{"formula": "PbSr3F8", "sg": "No. 221", "xc": "PBEsol", "mass density [g/cm^3]": 5.297, "mean distance to the closest neighbouring atom [Å]": 2.505, "a [Å]": 5.799, "mean bond length at the Pb site for 8-fold coordination [Å]": 2.539, "mean bond length at the Sr site for 8-fold coordination [Å]": 2.502}
{"formula": "PtPdI8", "sg": "No. 47", "xc": "rev-vdW-DF2", "mass density [g/cm^3]": 6.54, "E_hull (compound itself excluded from the hull) [meV per atom]": 37, "electronic DOS g(E_F) [per eV per atom]": 0.47}
{"formula": "PdCo5", "sg": "No. 129", "xc": "r2SCAN", "mass density [g/cm^3]": 9.51, "energy of cohesion [eV atom⁻¹]": 4.62, "electronic DOS g(E_F) [per eV per atom]": 0.89}
{"formula": "L12 Pt3Fe", "sg": "No. 221", "xc": "r2SCAN", "mass density [g/cm^3]": 18.17, "E_hull (compound itself excluded from the hull) [meV per atom]": -32, "energy of cohesion [eV atom⁻¹]": 5.73, "electronic DOS g(E_F) [per eV per atom]": 0.73, "measured": "density = 18.42 g/cm³ (isoferroplatinum, calculated from X-ray cell)"}
{"formula": "Tc2OsC", "sg": "P-6m2", "xc": "r2SCAN", "mass density [g/cm^3]": 13.82, "E_hull (compound itself excluded from the hull) [meV per atom]": 14, "energy of cohesion [eV atom⁻¹]": 7.13, "electronic DOS g(E_F) [per eV per atom]": 0.45}
{"formula": "CrTiGe", "sg": "No. 189", "xc": "r2SCAN+rVV10", "mass density [g/cm^3]": 6.41, "E_hull (compound itself excluded from the hull) [meV per atom]": 11, "energy of cohesion [eV atom⁻¹]": 4.70, "electronic DOS g(E_F) [per eV per atom]": 0.43}
{"formula": "NaBSe3", "sg": "Cc", "case": "no spin", "xc": "r2SCAN+rVV10", "mass density [g/cm^3]": 4.00, "energy of cohesion [eV atom⁻¹]": 3.62}
{"formula": "GaRuTh", "sg": "No. 189", "xc": "r2SCAN", "mass density [g/cm^3]": 11.07, "energy of cohesion [eV atom⁻¹]": 5.67, "electronic DOS g(E_F) [per eV per atom]": 0.66}
{"formula": "double perovskite SnMgLa2O6", "xc": "r2SCAN", "mass density [g/cm^3]": 6.61, "E_hull (compound itself excluded from the hull) [meV per atom]": -13, "energy of cohesion [eV atom⁻¹]": 6.06}
{"formula": "GaNb4Ti5", "sg": "No. 123", "xc": "PBE", "mass density [g/cm^3]": 6.57, "E_hull (compound itself excluded from the hull) [meV per atom]": 77, "energy of cohesion [eV atom⁻¹]": 5.75, "electronic DOS g(E_F) [per eV per atom]": 1.82}
{"formula": "GaSeBr", "sg": "Pmn21", "xc": "r2SCAN+rVV10", "mass density [g/cm^3]": 4.63, "E_hull (compound itself excluded from the hull) [meV per atom]": -38, "energy of cohesion [eV atom⁻¹]": 3.23, "measured": "GaSeBr (phase not stated): density = 3.96 g/cm³"}
{"formula": "ordered Cs1.5Li0.5PtSe2", "sg": "No. 71", "xc": "vdW-DF-cx", "mass density [g/cm^3]": 6.60, "E_hull (compound itself excluded from the hull) [meV per atom]": -3}
{"formula": "MoPbCsF6", "sg": "No. 216", "xc": "r2SCAN+U", "mass density [g/cm^3]": 4.96}
{"formula": "MnLiF4", "sg": "No. 12", "xc": "r2SCAN+rVV10", "mass density [g/cm^3]": 3.61, "E_hull (compound itself excluded from the hull) [meV per atom]": 6, "energy of cohesion [eV atom⁻¹]": 4.44}
{"formula": "ScS (scandium monosulfide)", "sg": "No. 194", "xc": "r2SCAN", "mass density [g/cm^3]": 3.55, "energy of cohesion [eV atom⁻¹]": 5.55, "electronic DOS g(E_F) [per eV per atom]": 0.536, "measured": "ScS (NaCl type, Fm-3m): density = 3.66 g/cm³ (298 K)"}
{"formula": "KAgSe", "sg": "P4/nmm", "xc": "r2SCAN+rVV10", "mass density [g/cm^3]": 4.93, "E_hull (compound itself excluded from the hull) [meV per atom]": 8, "energy of cohesion [eV atom⁻¹]": 3.06, "measured": "density = 4.84 g/cm³ (PbFCl type, X-ray density, X-ray diffraction)"}
{"formula": "ordered Ba0.5Ca0.5Se", "sg": "No. 166", "xc": "PBE", "mass density [g/cm^3]": 4.43, "E_hull (compound itself excluded from the hull) [meV per atom]": 37, "energy of cohesion [eV atom⁻¹]": 4.28}
{"formula": "PbLu2C", "sg": "No. 194", "xc": "r2SCAN", "mass density [g/cm^3]": 11.25, "E_hull (compound itself excluded from the hull) [meV per atom]": -70, "energy of cohesion [eV atom⁻¹]": 5.46, "electronic DOS g(E_F) [per eV per atom]": 0.39}
{"formula": "Pd3NaSiP", "sg": "No. 44", "xc": "r2SCAN", "mass density [g/cm^3]": 6.86, "energy of cohesion [eV atom⁻¹]": 4.16, "electronic DOS g(E_F) [per eV per atom]": 0.27}
{"formula": "AgCsCl2", "sg": "No. 15", "xc": "r2SCAN", "mass density [g/cm^3]": 3.99, "E_hull (compound itself excluded from the hull) [meV per atom]": 18}
{"formula": "OsNaO3", "sg": "No. 63", "xc": "r2SCAN", "mass density [g/cm^3]": 7.83, "E_hull (compound itself excluded from the hull) [meV per atom]": 56, "energy of cohesion [eV atom⁻¹]": 4.93}
{"formula": "CsTlTiO4", "sg": "I-4", "xc": "PBE", "mass density [g/cm^3]": 4.62, "E_hull (compound itself excluded from the hull) [meV per atom]": 69, "energy of cohesion [eV atom⁻¹]": 4.80}
{"formula": "Co2ErB2", "sg": "No. 139", "xc": "r2SCAN", "mass density [g/cm^3]": 8.95, "E_hull (compound itself excluded from the hull) [meV per atom]": -39, "electronic DOS g(E_F) [per eV per atom]": 0.30}
{"formula": "K6Si2O7", "sg": "No. 14", "xc": "r2SCAN+rVV10", "mass density [g/cm^3]": 2.74, "E_hull (compound itself excluded from the hull) [meV per atom]": 16, "energy of cohesion [eV atom⁻¹]": 4.74}
{"formula": "Cm3NiPd2", "sg": "No. 62", "xc": "r2SCAN", "mass density [g/cm^3]": 12.60, "E_hull (compound itself excluded from the hull) [meV per atom]": 11, "energy of cohesion [eV atom⁻¹]": 4.67, "electronic DOS g(E_F) [per eV per atom]": 0.62}
{"formula": "ZnPb2TeO6", "sg": "No. 146", "xc": "r2SCAN", "mass density [g/cm^3]": 9.01, "E_hull (compound itself excluded from the hull) [meV per atom]": 33, "energy of cohesion [eV atom⁻¹]": 3.94}
{"formula": "UScTc2", "sg": "R-3m", "xc": "r2SCAN", "mass density [g/cm^3]": 10.57, "E_hull (compound itself excluded from the hull) [meV per atom]": 9, "energy of cohesion [eV atom⁻¹]": 5.77, "electronic DOS g(E_F) [per eV per atom]": 0.67}
{"formula": "BeHfB", "sg": "No. 194", "xc": "r2SCAN", "mass density [g/cm^3]": 9.78, "energy of cohesion [eV atom⁻¹]": 6.10, "electronic DOS g(E_F) [per eV per atom]": 0.32}
{"formula": "Th2As3S", "sg": "No. 99", "xc": "r2SCAN", "mass density [g/cm^3]": 8.51, "E_hull (compound itself excluded from the hull) [meV per atom]": -31, "energy of cohesion [eV atom⁻¹]": 5.43, "electronic DOS g(E_F) [per eV per atom]": 0.22}
{"formula": "RbBeBr3", "sg": "Immm", "xc": "r2SCAN+rVV10", "mass density [g/cm^3]": 3.71, "E_hull (compound itself excluded from the hull) [meV per atom]": 6, "energy of cohesion [eV atom⁻¹]": 3.36}
{"formula": "ZnTiF6 (zinc hexafluorotitanate)", "sg": "No. 148", "case": "NM calculation", "xc": "r2SCAN", "mass density [g/cm^3]": 3.63, "energy of cohesion [eV atom⁻¹]": 4.71}
{"formula": "Cs3Tl2Cl9 (cesium nonachlorodithallate(III))", "sg": "No. 167", "xc": "r2SCAN+rVV10", "mass density [g/cm^3]": 4.40, "E_hull (compound itself excluded from the hull) [meV per atom]": -16, "energy of cohesion [eV atom⁻¹]": 2.99}